Computed values

crystal & symmetry & theory & result \\
\hline
AgPd4B & Immm, No. 71 & DFT-r2SCAN & formation energy relative to the convex hull 79 meV per atom; energy of cohesion 4.38 eV atom⁻¹; D(EF) 0.29 per eV per atom; band value of the electronic specific heat coefficient 4.08 mJ/(mol K²); volumetric mass density 10.64 g/cm^3 \\
La3PdSn2 & Pnma & DFT-r2SCAN & formation energy relative to the convex hull 0.0 meV per atom; energy of cohesion 4.68 eV atom⁻¹; D(EF) 0.38 per eV per atom; band value of the electronic specific heat coefficient 5.40 mJ/(mol K²); volumetric mass density 6.82 g/cm^3; formation energy per atom including spin-orbit coupling -0.942 eV atom⁻¹ \\
GaSrAs & Pnma, No. 62 & r2SCAN+rVV10 & formation energy relative to the convex hull 19 meV per atom; energy of cohesion 3.64 eV atom⁻¹; D(EF) 0.05 per eV per atom; band value of the electronic specific heat coefficient 0.33 mJ/(mol K²); volumetric mass density 5.02 g/cm^3 \\
Ga5Zn2Ag12 & C2/m, No. 12 & DFT-r2SCAN & formation energy relative to the convex hull 71 meV per atom; energy of cohesion 2.67 eV atom⁻¹; D(EF) 0.29 per eV per atom; band value of the electronic specific heat coefficient 12.9 mJ/(mol K²); volumetric mass density 9.10 g/cm^3 \\
NbHf2C3 & Pnma, No. 62 & DFT-r2SCAN & formation energy relative to the convex hull 5 meV per atom; energy of cohesion 7.95 eV atom⁻¹; D(EF) 0.24 per eV per atom; band value of the electronic specific heat coefficient 3.36 mJ/(mol K²); volumetric mass density 11.18 g/cm^3; formation energy per atom including spin-orbit coupling -0.949 eV atom⁻¹ \\
InRh6Y12 & Im-3, No. 204 & DFT-r2SCAN & formation energy relative to the convex hull 69 meV per atom; energy of cohesion 5.08 eV atom⁻¹; D(EF) 0.67 per eV per atom; band value of the electronic specific heat coefficient 30.0 mJ/(mol K²); volumetric mass density 6.16 g/cm^3 \\
ScY2 & R3m, No. 160 & DFT-r2SCAN & formation energy relative to the convex hull 53 meV per atom; energy of cohesion 4.04 eV atom⁻¹; D(EF) 0.83 per eV per atom; band value of the electronic specific heat coefficient 5.88 mJ/(mol K²); volumetric mass density 4.04 g/cm^3 \\
BaInSn3 & Cmcm & DFT-r2SCAN & formation energy relative to the convex hull 41 meV per atom; energy of cohesion 3.24 eV atom⁻¹; D(EF) 0.38 per eV per atom; band value of the electronic specific heat coefficient 4.45 mJ/(mol K²); volumetric mass density 6.31 g/cm^3; formation energy per atom including spin-orbit coupling -0.402 eV atom⁻¹ \\
AlZnHf & P-6m2, No. 187 & DFT-r2SCAN & formation energy relative to the convex hull 18 meV per atom; energy of cohesion 4.23 eV atom⁻¹; D(EF) 0.31 per eV per atom; band value of the electronic specific heat coefficient 2.19 mJ/(mol K²); volumetric mass density 8.88 g/cm^3; formation energy per atom including spin-orbit coupling -0.417 eV atom⁻¹ \\
Zn5Au4Co & P4/mmm, No. 123 & DFT-r2SCAN & formation energy relative to the convex hull 32 meV per atom; energy of cohesion 2.74 eV atom⁻¹; D(EF) 0.21 per eV per atom; band value of the electronic specific heat coefficient 5.0 mJ/(mol K²); volumetric mass density 13.05 g/cm^3; formation energy per atom including spin-orbit coupling -0.173 eV atom⁻¹ \\
Cu5SrAs2 & Immm, No. 71 & DFT-r2SCAN & formation energy relative to the convex hull 101 meV per atom; energy of cohesion 3.66 eV atom⁻¹; D(EF) 0.30 per eV per atom; band value of the electronic specific heat coefficient 5.68 mJ/(mol K²); volumetric mass density 7.13 g/cm^3 \\
Pd5RhZr2 & Pbam, No. 55 & DFT-r2SCAN & formation energy relative to the convex hull 0.0 meV per atom; energy of cohesion 5.50 eV atom⁻¹; D(EF) 0.35 per eV per atom; band value of the electronic specific heat coefficient 6.56 mJ/(mol K²); volumetric mass density 10.71 g/cm^3 \\
Ir9YLa2 & R-3m, No. 166 & DFT-r2SCAN & formation energy relative to the convex hull 36 meV per atom; energy of cohesion 6.92 eV atom⁻¹; D(EF) 0.80 per eV per atom; band value of the electronic specific heat coefficient 22.7 mJ/(mol K²); volumetric mass density 15.91 g/cm^3; formation energy per atom including spin-orbit coupling -0.580 eV atom⁻¹ \\
In2ScY3 & Cmmm, No. 65 & DFT-r2SCAN & formation energy relative to the convex hull 72 meV per atom; energy of cohesion 3.96 eV atom⁻¹; D(EF) 0.74 per eV per atom; band value of the electronic specific heat coefficient 10.38 mJ/(mol K²); volumetric mass density 5.50 g/cm^3 \\
ScY3Ca4Te8 & R-3m, No. 166 & r2SCAN+rVV10 & formation energy relative to the convex hull 41 meV per atom; energy of cohesion 4.57 eV atom⁻¹; D(EF) 0.44 per eV per atom; band value of the electronic specific heat coefficient 16.8 mJ/(mol K²); volumetric mass density 5.23 g/cm^3; formation energy per atom including spin-orbit coupling -1.675 eV atom⁻¹ \\
SnHg12F7 & P1, No. 1 & r2SCAN+rVV10 & formation energy relative to the convex hull 69 meV per atom; energy of cohesion 1.98 eV atom⁻¹; D(EF) 0.09 per eV per atom; band value of the electronic specific heat coefficient 4.4 mJ/(mol K²); volumetric mass density 10.34 g/cm^3; formation energy per atom including spin-orbit coupling -1.034 eV atom⁻¹ \\